## TbPd2Ge2 [I4/mmm]
r²SCAN results
remark: other calculations of this phase find no net moment
net moment per formula unit: 6.07 μB

## ScNi5 [P6/mmm]
LDA results
remark: doubtful: the smearing may have much effect on the result
net moment per formula unit: 0.00 μB

## CdCl2 [R-3m]
r2SCAN+D4 results
net moment per formula unit: 0.00 μB

## Zr2NbO2N3 [Cmcm]
HSE results
net moment per formula unit: 0.00 μB